Simulation summary

## TaRhP (space group #62)
DFT-r2SCAN results
E_form: -0.86 eV per atom